Compound & Symmetry & System & Functional & Remark & Result \\
\hline
HoCoGa5 & P4/mmm & - & r2SCAN meta-GGA & - & compression modulus 99 GPa \\
ordered Mg$_{0.75}$Hg$_{0.25}$S & P-43m & Cr on the Mg site, at the allowed chemical potentials that minimize its formation energy & r2SCAN with HSE06 band edges & further charges may be stable & charge-state +3 formation energy (E$_F$ at the VB maximum) -0.62 eV; charge-state +2 formation energy (E$_F$ at the VB maximum) -0.94 eV; charge-state +1 formation energy (E$_F$ at the VB maximum) -0.17 eV; charge-state 0 formation energy (E$_F$ at the VB maximum) 1.44 eV; charge-state -1 formation energy (E$_F$ at the VB maximum) 4.44 eV \\
Co$_2$Ta$_3$Zr & Fmm2 & - & r2SCAN meta-GGA & - & unsigned quadrupole coupling constant (QCC) of Co 16.0 MHz; highest ν$_{NQR}$(Co) 3.38 MHz \\
Ca7NiIr2O12 & R32 & - & r2SCAN+U & - & theoretical density 5.57 g/cm3 \\
Pb$_3$SSe$_2$ & Immm & - & r2SCAN+rVV10 shifted to the HSE06 gap & - & theoretical energy difference ΔE (absorption onset minus band gap) 0.20 eV; absorption threshold for vertical transitions at α = 10 μm⁻¹ 1.81 eV; coefficient of direct absorption for 589 nm light 20 per μm; ideal solar cell efficiency η (thickness L = 0.5 μm, direct absorption) 21.3 % \\
La8Co4Au & C2/m & - & r2SCAN meta-GGA & - & ΔH$_f$ -0.09 eV per atom \\
Al$_3$PtRu$_2$ & P2/m & - & PBEsol+DMFT & - & largest local d moment surviving at long times in the paramagnet 0.000 μB; highest instantaneous on-site magnetic moment of the d electrons 1.356 μB; quasi-particle mass in units of the bare band mass 1.087 \\
CeGdS3 & Pnma & - & r2SCAN meta-GGA & - & Ce magnetic moment 0.97 μB \\
Ba$_2$Ca$_2$H$_5$RbS$_4$Sr$_2$ & Ccce & - & DD-RSH-CAM with spin-orbit coupling & - & theoretical excess of the smallest direct bandgap over the fundamental bandgap at the DD-RSH-CAM level 0.00 eV \\
PtV$_{11}$ & Immm & - & r2SCAN meta-GGA & - & compression modulus 208 GPa \\
tetragonal Ba$_2$ZrS$_4$(001)/cubic Cu$_3$TaSe$_4$(100) & - & - & r2SCAN+rVV10 & - & smallest cross-interface atomic separation 2.16 Å \\
vanadium digermanide & P6$_2$22 & - & r2SCAN meta-GGA & - & highest magnetic moment on any atom 0.44 μB; spontaneous magnetization 0.11 T; abs(P(E$_F$)) 34 %; ferromagnetic stabilization energy relative to the lowest competing magnetic order 8 meV per magnetic atom \\